r²SCAN predicts that BaInF5 in C2/c has a C11 of 115 GPa, a C12 of 22.4 GPa, a C13 of 44.9 GPa, a C22 of 92.6 GPa, a C23 of 45.8 GPa and a C33 of 80.4 GPa. r²SCAN predicts that MoWSb3 in Cm has an average volume per atom of 21.3 A^3/atom. r²SCAN predicts that Ca3Sn2GeF18 in R32 (cell parameters taken from Sr3Sn2GeF18) has a median optical transition energy of 13.94 eV. r²SCAN gives o-lithium borohydride a calculated band-gap energy of 7.61 eV. r2SCAN with HSE06 band edges predicts that Au3Ba on amorphous Al2O3 (remark: a learned potential made the glass; doubtful) has a Schottky barrier height for holes of 4.913 eV. r2SCAN+U predicts that La3Ni2TaO9 in P21/c has an average volume per atom of 12.6 A^3/atom. r²SCAN gives Mg15In4Al in P4/mmm an average volume per atom of 21.9 A^3/atom. r²SCAN predicts that La2TiGeO7 in Cmc2_1 (+4.5% shear deformation between [001] and [100]) has an energy difference ΔE with respect to the unstrained lattice of 10.24 meV per atom and a shear component of the stress tensor of 5.854 GPa. GAM gives ZnCrF6 in R-3 (ε_[0001] = +2.4%, uniaxial) a min. optical phonon freq. at Γ (imag. as negative) of 101.4 1/cm. r2SCAN+rVV10, for the best-conducting or the mean polarisation predicts that Ta3Se2 in I4/mmm (remark: above a zero of ε1 at 2.81 eV that is too damped to count) has a lowest plasmon energy (best-conducting or mean polarization) of 21.87 eV. r2SCAN+U predicts that Mn13Al4Sb2Si2O28 in C2/m has a C44 of 53.9 GPa, a C55 of 52.2 GPa, a C66 of 54.4 GPa, a C15 of 2.7 GPa, a C25 of -7.8 GPa and a C35 of -6.3 GPa. vdW-DF3-opt2 gives Zn2LaAuTe4 in P2/m (under 4 GPa) (remark: doubtful: the cells may differ in a second way, such as a distortion that only some of them made, so their differences needn't come from the stated change) a near-Fermi-level density of states (DOS, window half-width ≈ 0.2 eV) of 0.169 states/eV per atom. r²SCAN predicts that Ca3Mg3Zn8 in Immm has a shear modulus of 29.1 GPa, an E of 73.4 GPa, a transverse contraction ratio of 0.26, a density ρ of 4.23 g/cm³, a bulk modulus of elasticity of 51.0 GPa and an AU of 0.86. r2SCAN+rVV10 gives Ba2IrNiO6 in Fm-3m a magnetic moment of 0.50 μB per atom. r²SCAN predicts that ScMn4Si2 in P4_2/mnm has a density ρ of 5.22 g/cm³. r2SCAN and r2SCAN+rVV10 predicts that Ca2CdAs2 in Cmc2_1 has a max. polar LO freq. of 254 1/cm. r2SCAN+rVV10 predicts that (As3S4)(AsF6) in Pbcm has a formation energy per atom of -1.31 eV atom⁻¹. r2SCAN+rVV10 predicts that Ag2Pt(NH3)4(C2O4)2 in P2_1/c has a calculated band-gap energy of 1.62 eV. r2SCAN + spin-orbit coupling predicts that C12H2AgBr2N4 in P-1 (remark: The undoped crystal's own electrons and holes change the coefficient by 10 μV/K or more up to 10¹⁸ per cm³ at 300 K, up to 10²⁰ at 600 K and up to 10²⁰ at 900 K, and the second set's often at heavier doping and lower temperature too. Those values hang on the gap, and on giving electrons and holes the same relaxation time. r2SCAN usually makes a gap too narrow. HSE06 gives these bands a gap of 0.55 eV) has an intrinsic σ/τ at 300 K of 0.0092 ×10¹⁸ per Ω m s, an intrinsic σ/τ at 600 K of 0.41 ×10¹⁸ per Ω m s and an intrinsic σ/τ at 900 K of 1.4 ×10¹⁸ per Ω m s. r²SCAN gives La3In5 in Cmcm an unscreened Drude plasma frequency ħω_p of 2.25 eV, a smallest principal Drude plasma energy ħω_p of 2.01 eV, a lowest plasmon frequency of 11.60 eV, a −ε1/ε2 at 633 nm of 0.10, a solar-weighted absorptance of an optically thick sample of 44 % and a visible light transmission (VLT) through a 10 nm film of 27 %. r²SCAN gives TaNbIr2Sn2 in Pm an energy above hull (E_hull) of 0.0 meV per atom, a crystal binding energy relative to isolated atoms of 6.50 eV atom⁻¹, a density ρ of 12.49 g/cm³ and a formation energy per atom including spin-orbit coupling of -0.637 eV atom⁻¹. r²SCAN gives Hf4Zr2In3N3 in C2/c a plasma energy ħω_p of 3.50 eV, a root mean square (RMS) electron velocity on the Fermi surface of 4.68 ×10⁵ m/s, an electrical resistivity times electron MFP of 19.8 ×10⁻¹⁶ Ω m², a ħω_p,min of 3.37 eV, a maximum plasma frequency of 3.57 eV and a resistivity–mean free path product along the best axis of 18.8 ×10⁻¹⁶ Ω m². r2SCAN+rVV10 gives NaLiTl2Cl4 in Imma a Tl 6s electron count per atom (filled states) of 1.9, a mean energy of the filled thallium 6s states measured from the valence band edge of -3.25 eV, a Tl 6p electron count per atom (filled states) of 0.8, a Cl 3p electron count per atom (filled states) of 5.6 and a mean energy of the filled chlorine 3p states measured from the valence band edge of -2.00 eV. r2SCAN+rVV10 with HSE06 band edges gives CaAl4O7(11-1) on BaTi2O5(001) a hole barrier from CaAl4O7 into BaTi2O5 of -0.524 eV and an electron barrier from BaTi2O5 into CaAl4O7 of 1.79 eV. r2SCAN+rVV10 gives 4Hc-tantalum diselenide a square root of the per-axis mean-square displacement (MSD) of Ta at 0 K of 0.030 Å and a square root of the per-axis mean-square displacement (MSD) of Se at 0 K of 0.038 Å. r²SCAN gives RhSbO4 in I41md an excess energy of the non-polar reference phase over the polar crystal of 459 meV per atom. r2SCAN+rVV10 predicts that Bi2Si3O9 in P63/m has a shear modulus of 49 GPa and an E of 118 GPa. r2SCAN + spin-orbit coupling predicts that Ag2InAlSe4 in I-4 (remark: The undoped crystal's own electrons and holes change the coefficient by 10 μV/K or more up to 10¹⁸ per cm³ at 900 K, and the second set's often at heavier doping and lower temperature too. Those values hang on the gap, and on giving electrons and holes the same relaxation time. r2SCAN usually makes a gap too narrow. HSE06 gives these bands a gap of 1.57 eV) has a Seebeck coefficient α at 600 K without doping of -678 μV K⁻¹ and a Seebeck coefficient α at 900 K without doping of -462 μV K⁻¹. When Ga2O3 (C2/m) is measured, the shear modulus is 88 GPa (β, single crystal), the Young's modulus is 261 GPa (β, single crystal, nanomechanical resonators) and the Poisson's ratio is 0.295 (β, 298 K, Voigt average of measured single-crystal stiffnesses). GGA-PBEsol predicts that monoclinic gallium oxide has an effective isotropic shear modulus μ of 72.6 GPa, an isotropic Young's modulus of 191 GPa, a ν (polycrystalline) of 0.312, a c11 of 222 GPa, a c12 of 117 GPa and a c13 of 130 GPa. r²SCAN predicts that Li6Tl3In in P2_1/m has an average QTAIM charge of Li of 0.85 e, an average QTAIM charge of Tl of -1.25 e and an average QTAIM charge of In of -1.37 e. r2SCAN+rVV10 gives C12H17PS in P1 an electron band mass of 12.00 m_0. HSE gives a neutral nitrogen vacancy (next to 2 In, 3 Sc and 1 Y) in YSc2InN4 in P2/m (calculated in a cell of 32 atoms) a calculated widest band gap in the vicinity of the Fermi level of 1.094 eV and a calculated highest occupied to lowest unoccupied eigenvalue gap of 0.000 eV.